Simulation summary

monoclinic SrPb2MnCl8 (P2/m) was studied in r²SCAN+U+rVV10, where its V/N equals 29.0 A^3/atom.
Experiment gives Na4UO2(CO3)3 (čejkaite) a density of 3.67 g/cm³. Within r2SCAN, monoclinic Na4UO2(CO3)3 (Cc) is found to have an energy above the convex hull of 0.0 meV/atom, a cohesive energy E_c of 5.53 eV per atom, a density ρ of 3.78 g cm⁻³ and a formation enthalpy with spin-orbit coupling of -2.172 eV per atom.
When BaSm2S4 (Pnma) is measured, the density is 4.92 g/cm³ (CaFe2O4 type, pycnometry). orthorhombic BaSm2S4 (Pnma) was studied in r²SCAN+rVV10 (remark: 4f levels left out), where its energy above the convex hull equals 0.0 meV/atom and its density ρ equals 5.07 g cm⁻³.
Within r²SCAN+rVV10, Nb3S4(10-10) on an Ir(110) substrate is found to have a work of separation (WoS) of 2.78 J/m^2, a shortest interfacial contact distance of 2.28 Å and a contact potential difference of -1.47 eV.
Within r²SCAN+D3(BJ)-ATM, CuZrP2 (P4/nmm) (at 1.5 GPa) is found to have a V/N of 14.7 A^3/atom.
monoclinic CuTeF6 (Cc) was studied in r²SCAN+U, where its E_f equals -2.04 eV per atom.
a-BTaO4 in contact with GaN was studied in r²SCAN with hybrid band edges (remark: a learned potential made the glass), where its hole tunneling barrier equals 1.663 eV.
Within r2SCAN, tetragonal TaMn2Al5 (I4/mmm) is found to have a Mn quadrupolar coupling constant C_Q (absolute value) of 34.7 MHz and a Mn NQR frequency ν_NQR (highest line) of 10.4 MHz.